According to r²SCAN shifted to the HSE06 gap, RbTaB$_2$O$_6$ (Pmn2$_1$) has an onset of direct absorption at 1 per μm of 5.80 eV, a calculated onset above band gap of 0.64 eV, an onset of direct absorption at 10 per μm of 6.10 eV, a direct absorption at 589 nm of 0.00 per μm and an efficiency of an ideal solar cell 0.5 μm thick by direct absorption of 0.0 %.
At the r²SCAN level, a (110)-oriented Hf$_3$RhCu$_2$ surface (P4/mmm) (film 9.2 angstroms in thickness) shows a mean distance to the nearest neighbour of 2.680 Å, a distance between the film's outermost nuclei of 7.121 Å and a shortest distance between two atoms of 2.658 Å.
According to r²SCAN+rVV10, a (100)-oriented EuIn$_{16}$Ga$_{18}$GeAs$_{36}$ surface (Pm) has a surface energy of 0.70 J/m².
At the GGA-PBEsol level, In3AlPSb3 (P3m1) shows a bulk modulus of 48 GPa.
According to r²SCAN, Y$_3$PdZn$_2$ (P4/mmm) has a bulk modulus of 74 GPa.
According to r²SCAN+rVV10, SrCdIn$_2$Cl$_6$ (P4mm) has a mean Bader charge (Sr) of 1.61 e, a mean Bader charge (Cd) of 1.23 e, a mean Bader charge (In) of 0.81 e and a mean Bader charge (Cl) of -0.74 e.
According to r²SCAN+rVV10, Th$_3$OsH$_4$O$_4$ (P4/mmm) has a bulk modulus of 175 GPa.
At the r²SCAN level, a substitutionally disordered alloy of Zr$_x$Sn$_{1-x}$O$_2$ (x = 0.875) (P2$_1$/c) shows a mixing energy of 19.2 meV/atom, an interaction parameter of 0.527 eV per shared site, a density of 5.93 g/cm³ and a volume above Vegard's law of 0.0 %.
According to r²SCAN, LuCo3B2 (P6/mmm) has an energy of formation of -0.44 eV per atom.
At the r²SCAN+rVV10 level, La$_3$PtBi (Pnma) shows a states at the Fermi level per eV per atom of its element (La 5d) of 0.94, a states at the Fermi level per eV per atom of its element (La 4f) of 0.085, a states at the Fermi level per eV per atom of its element (Pt 5d) of 0.088, a states at the Fermi level per eV per atom of its element (Bi 6s) of 0.014 and a states at the Fermi level per eV per atom of its element (Bi 6p) of 0.10.
According to r²SCAN+rVV10, Li5Zr3Se8 (R-3m) has a volume of 20.1 Å³ per atom.
At the r²SCAN+U level, CaMnO$_3$ (Imma) shows a net moment of 0.00 μB per atom.
According to r²SCAN, Sc$_5$Ga$_2$Sb (I4/mcm) has an energy of formation of -0.73 eV per atom.
According to r²SCAN+rVV10, the tantalum(110)/Mg-terminated magnesium diboride (0001) interface (remark: this method failed its lab check) has a work of separation of 3.25 J/m², a work of adhesion (at most twice the metal's surface energy) of 3.25 J/m² and a contact angle of 82 degrees.
According to r²SCAN+rVV10 with HSE06 band edges, a Se-site vacancy in MoSeS (P-3m1) has a transition level above valence band (0/-1) of 0.78 eV and a transition level below conduction band (0/-1) of 0.52 eV.
At the HSE level, calcite-type AlBO$_3$ shows a calculated band gap of 7.97 eV.